With rev-vdW-DF2, we obtain for KCuO [Cmcm] a unit cell volume (Z = 4) of 257.0 Å³.
Calculations on LuScSi₂O₇ [C2] with MACE-MPA-0 (machine-learned potential) yield a unit cell volume of 269.8 Å³, a number of atoms in the cell of 22 and a volume per atom of 12.26 Å³.
Calculations on Li3Ba3Cu4N4 [Immm] with r2SCAN meta-GGA yield a unit cell volume of 529.5 Å³, a number of atoms in the cell of 28 and a volume per atom of 18.91 Å³.
With r2SCAN meta-GGA, we obtain for HfAuIn [Cmcm] a unit cell volume of 258.4 Å³ and a number of formula units Z of 4.